Simulation summary

La₈SiBi₃Te₄ in R3̄m was studied in r2SCAN+rVV10, where its volume equals 34.5 Å³/atom.
BiTl₃Cs₂ in C2/c was studied in DFT (r2SCAN), where its states at the Fermi level equals 0.38 per eV per atom.